Calculated properties

Calculations on ScTaIr2Sb2 [Pmn21] with PBEsol yield a volume per atom of 20.0 A^3/atom. With r²SCAN, we obtain for trigonal Ti₄Si₂CN [P3̄m1, no. 164] a volume per atom of 12.6 A^3/atom. Calculations on orthorhombic La₂NTe [Cccm, no. 66] with r2SCAN+rVV10 yield a volume per atom of 28.4 A^3/atom. Calculations on monoclinic Na₃Ac₂PuTe₆ [C2/m, no. 12] with r2SCAN+rVV10 yield a volume per atom of 35.0 A^3/atom. Calculations on orthorhombic CaPd₂Sb [Pnma, no. 62] with r²SCAN yield a volume per atom of 21.1 A^3/atom. With HSE06, we obtain for tetragonal GdY₅Ag₄Al₂ [I4/mmm, no. 139] a volume per atom of 24.1 A^3/atom. Calculations on La2Pd3CuSn4 [P-4m2] with r²SCAN yield a volume per atom of 22.5 A^3/atom. With r²SCAN, we obtain for tetragonal K₂LiRuF₆ [I4/mmm, no. 139] a volume per atom of 13.1 A^3/atom. Calculations on tetragonal AgMg₂AlTe₄ [I4̄, no. 82] with HSE06 yield a volume per atom of 32.3 A^3/atom. Calculations on Mg3Rh2Pt [P-3m1] with r²SCAN yield a volume per atom of 14.9 A^3/atom. Calculations on monoclinic Pb₂HgSnBr₈ [P2/m, no. 10] with r2SCAN+rVV10 yield a volume per atom of 34.0 A^3/atom. With r²SCAN, we obtain for orthorhombic ZnSiAsP [I2₁2₁2₁, no. 24] a volume per atom of 20.1 A^3/atom. With r2SCAN+SOC, we obtain for tetragonal BaCdTiSe₄ [P4/nbm, no. 125] a volume per atom of 32.1 A^3/atom. Calculations on Ga6N3P2As [Pmm2] with r²SCAN yield a volume per atom of 15.7 A^3/atom. Calculations on In3GaAl2Sb6 [Pmm2] with PBEsol yield a volume per atom of 31.7 A^3/atom. Calculations on orthorhombic Cs₂ZnSi [Cmcm, no. 63] with r²SCAN yield a volume per atom of 38.1 A^3/atom.